Computed values

crystal  theory  remark  result
Cu₆Sn₅ with 3/12 substitution of Cu atoms by Ag  DFT (r2SCAN)  -  relative formation volume -3.66 %; enthalpy of formation -0.00826 eV/atom; signed distance to the convex hull of competing phases (negative if stable) 0.036 eV/atom
non-crystalline aluminum silicon oxynitride (Si/(Al+Si) = 0.37, N/(N+O) = 0.11)  r2SCAN+rVV10  a learned potential made the glass  S_vib at T = 300 K 1.56 k_B per atom; zero-point energy (ZPE) 97.2 meV/atom